Q: What does r²SCAN give for WC-type tantalum arsenide?
A: The cell volume V (2 atoms) is 34.70 Å³.

Task: estimate the r²SCAN result for Zn2Li2CaBa (P-3m1, No. 164).
Answer: cell volume V 164.9 Å³ and number of atoms in the cell 6

Q: What does PBEsol give for ordered In0.75Al0.25Bi (Pm, No. 6)?
A: The cell volume V is 290.6 Å³ and the number of atoms in the cell is 8.

Task: estimate the PBEsol result for In2MgSeSTe2 (Pc, No. 7).
Answer: cell volume V (Z = 2) 427.7 Å³

Q: What does PBEsol give for PdFeV6 (Pm-3, No. 200)?
A: The cell volume V (8 atoms) is 101.9 Å³.

Q: What does r2SCAN+rVV10 give for BaGeS3 (P21/c)?
A: The cell volume V (20 atoms) is 525.4 Å³.

Q: What does r²SCAN give for Au2Ta (I4/mmm, No. 139)?
A: The cell volume V (18 atoms) is 315.5 Å³.

Task: estimate the SevenNet-l3i5 (machine-learned potential) result for Hf5Mo2 (I4/mmm).
Answer: cell volume V (Z = 2) 291.0 Å³ and volume per atom 20.78 Å³

Q: What does PBEsol give for Ca4Na4As3P (P-43m, No. 215)?
A: The cell volume V is 319.2 Å³ and the number of formula units Z is 1.

Q: What does r²SCAN give for MoFeCsO5 (P3_1, No. 144)?
A: The cell volume V (24 atoms) is 511.4 Å³.

Task: estimate the r²SCAN result for NiSiS (Pca2_1, No. 29).
Answer: cell volume V 167.4 Å³, number of formula units Z 4 and volume per atom 13.95 Å³

Q: What does r²SCAN give for InRuY3 (Pm-3m, No. 221)?
A: The cell volume V is 147.2 Å³ and the number of formula units Z is 1.

Q: What does PBEsol give for Al2CuLi (F-43m, No. 216)?
A: The cell volume V is 224.6 Å³ and the number of formula units Z is 4.

Q: What does r2SCAN0 give for Ru2Ge3 (P-4c2, No. 116)?
A: The cell volume V (Z = 4) is 296.6 Å³.

Task: estimate the r2SCAN+rVV10 result for Y6Zr3O13Cl2F2 (R-3m).
Answer: cell volume V (hexagonal axes) 1078 Å³ and number of formula units Z 3

Q: What does r²SCAN give for InCu4Au (F-43m, No. 216)?
A: The cell volume V (Z = 4) is 336.7 Å³ and the volume per atom is 14.03 Å³.